compound, symmetry, case, theory, surface ionisation energy [eV]
orthorhombic Bi2CoO3(SO4), "Pbcm, No. 57", "(1 2 1) surface plane, O-terminated, with Co (out of CoO), O (out of CoO) and BiO beneath, from the bulk band edges", r²SCAN+U+rVV10, 6.19
rhombohedral MnNiF6(11-20), "R-3, No. 148", thickness t = 4.9 Å, r²SCAN+rVV10, 8.35
tetragonal tetrapotassium decachloro-μ-oxodiruthenate(1 0 1), "I4/mmm, No. 139", "terminated by a half-occupied layer of K, with 2 Cl beneath, from the bulk band edges", HSE, 6.41
orthorhombic Pb3S2Se(1 0 0), "Immm, No. 71", thickness t = 8.4 Å, r²SCAN, 4.75
monoclinic C8H10BaN2O7(1 1 1), "C2/c, No. 15", "terminated by 2 H (out of CH4O2), with O, a half-occupied layer of H, CH2O2 (out of CH4O2) and H beneath, from the bulk band edges", r²SCAN+rVV10, 6.45
cubic Mg6HfS8(2 1 0), "Fm-3m, No. 225", "Mg2HfS4-terminated, with Mg4S4 beneath, from the bulk band edges", r²SCAN, 6.13
NiAs-type magnesium telluride(11-24), -, "MgTe-terminated, with MgTe beneath, from the bulk band edges", r²SCAN+rVV10, 5.04
monoclinic TiWO4(0 0 1), "P2/m, No. 10", "O-terminated, with Ti, O, O and W beneath, from the bulk band edges", HSE, 5.67
monoclinic lanthanum diphosphide(1 1 0), "Cc, No. 9", "terminated by a half-occupied layer of P, with P and LaP beneath, from the bulk band edges", r²SCAN, 4.36
MgZnSe2, Pmn21, "(100) surface, 8.2 Å film", LDA, 6.18
xenotime YPO4, I41/amd, "(100) surface, ending in O over YPO2, from the bulk band edges", HSE, 8.78
triclinic SrCo2(PO4)2(0 1 0), "P-1, No. 2", "O-terminated, with Co beneath, from the bulk band edges", HSE, 7.03